Computed values

trigonal lithium calcium yttrium fluoride (LiCaYF6) in P3 was studied in PBEsol, where its ΔH_f equals -3.81 eV per atom. Within r2SCAN, hexagonal LaPdPb intermetallic in P-62m is found to have a ΔH_f of -0.86 eV per atom. Within r2SCAN, orthorhombic Sc5Sb2P in Pnma is found to have a ΔH_f of -1.13 eV per atom. Within r2SCAN, monoclinic cobalt uranium nitride (Co2UN2) in P2_1/c is found to have a ΔH_f of -0.88 eV per atom. monoclinic Ga5Sb3N5As3 in Pm was studied in HSE06 (remark: doubtful: it includes the strain energy of another functional's geometry), where its ΔH_f equals 0.28 eV per atom. Within PBEsol, C16 Al2Cu is found to have a ΔH_f of -0.18 eV per atom. In experiments on it, the formation enthalpy is -9.75 kcal/mol, or -0.141 eV/atom (298 K). Within r2SCAN, SrCoSc2S6 in C2/m is found to have a ΔH_f of -1.58 eV per atom. Within HSE06, tetragonal tin sulfide (SnS2) in I-42d is found to have a ΔH_f of -0.36 eV per atom. Measurements on SnS2 (P-3m1) find a formation enthalpy of -153.6 kJ/mol (298 K). TiGeO4 in I-4m2 was studied in LDA (remark: doubtful: it includes the strain energy of another functional's geometry), where its ΔH_f equals -2.64 eV per atom. monoclinic potassium sodium titanium oxide (KNaTiO3) in C2/c was studied in r2SCAN, where its ΔH_f equals -2.68 eV per atom. tetragonal Cs2TeCl4Br2 in I4/mmm was studied in SCAN, where its ΔH_f equals -1.50 eV per atom. Within LDA, TiVSn2O8 in Immm (remark: doubtful: it includes the strain energy of another functional's geometry) is found to have a ΔH_f of -2.40 eV per atom.